{"formula": "TaFe intermetallic", "sg": "Pm-3m, cubic", "xc": "r2SCAN meta-GGA", "Ta-5d N(E_F) per eV per Ta atom": 0.57, "Fe-3d N(E_F) per eV per Fe atom": 0.44}
{"formula": "Sc₄Se₂S", "sg": "Cmmm, orthorhombic", "xc": "r2SCAN meta-GGA", "Sc-3d N(E_F) per eV per Sc atom": 0.73, "Se-4p N(E_F) per eV per Se atom": 0.042, "S-3p N(E_F) per eV per S atom": 0.024}
{"formula": "chromium nitride (Cr₂N)", "sg": "I4₁/amd, tetragonal", "xc": "r2SCAN meta-GGA", "Cr-3d N(E_F) per eV per Cr atom": 0.78, "N-2p N(E_F) per eV per N atom": 0.12}
{"formula": "La₂GeSe", "sg": "C2/c, monoclinic", "xc": "r2SCAN+rVV10", "La-5d N(E_F) per eV per La atom": 0.12, "La-4f N(E_F) per eV per La atom": 0.033, "Ge-4s N(E_F) per eV per Ge atom": 0.001, "Ge-4p N(E_F) per eV per Ge atom": 0.28, "Se-4p N(E_F) per eV per Se atom": 0.029}
{"formula": "ZnGaSn₂ intermetallic", "sg": "P4/mmm, tetragonal", "xc": "r2SCAN meta-GGA", "Zn-3d N(E_F) per eV per Zn atom": 0.009, "Ga-4s N(E_F) per eV per Ga atom": 0.12, "Ga-4p N(E_F) per eV per Ga atom": 0.25, "Sn-5s N(E_F) per eV per Sn atom": 0.087, "Sn-5p N(E_F) per eV per Sn atom": 0.42}
{"formula": "lanthanum indium antimonide (La₆InSb)", "sg": "P4/mmm, tetragonal", "xc": "r2SCAN meta-GGA", "La-5d N(E_F) per eV per La atom": 1.23, "La-4f N(E_F) per eV per La atom": 0.14, "In-5s N(E_F) per eV per In atom": 0.016, "In-5p N(E_F) per eV per In atom": 0.40, "Sb-5s N(E_F) per eV per Sb atom": 0.012, "Sb-5p N(E_F) per eV per Sb atom": 0.19}
{"formula": "Ag₂MgAsSe₄", "sg": "I-4, tetragonal", "xc": "r2SCAN+rVV10", "Ag-4d N(E_F) per eV per Ag atom": 0.17, "As-4s N(E_F) per eV per As atom": 0.67, "As-4p N(E_F) per eV per As atom": 0.047, "Se-4p N(E_F) per eV per Se atom": 0.77}
{"formula": "TiIrP", "sg": "P21/m", "xc": "r2SCAN meta-GGA", "Ti-3d N(E_F) per eV per Ti atom": 0.72, "Ir-5d N(E_F) per eV per Ir atom": 0.21, "P-3p N(E_F) per eV per P atom": 0.051}
{"formula": "Sr₂Pd₄Ge₃P", "sg": "P-4m2, tetragonal", "xc": "r2SCAN meta-GGA", "Sr-4d N(E_F) per eV per Sr atom": 0.36, "Pd-4d N(E_F) per eV per Pd atom": 0.27, "Ge-4s N(E_F) per eV per Ge atom": 0.047, "Ge-4p N(E_F) per eV per Ge atom": 0.54, "P-3p N(E_F) per eV per P atom": 0.29}
{"formula": "nickel sulfide (Ni₃S₈)", "sg": "R-3, rhombohedral", "xc": "r2SCAN meta-GGA", "Ni-3d N(E_F) per eV per Ni atom": 0.31, "S-3p N(E_F) per eV per S atom": 0.31}
{"formula": "hafnium zirconium nitride (HfZr₄N₆)", "sg": "Cmcm, orthorhombic", "xc": "r2SCAN meta-GGA", "Hf-5d N(E_F) per eV per Hf atom": 0.17, "Zr-4d N(E_F) per eV per Zr atom": 0.47, "N-2p N(E_F) per eV per N atom": 0.089}
{"formula": "Ta₅W₃ intermetallic", "sg": "P4/mmm, tetragonal", "xc": "r2SCAN meta-GGA", "Ta-5d N(E_F) per eV per Ta atom": 0.67, "W-5d N(E_F) per eV per W atom": 0.82}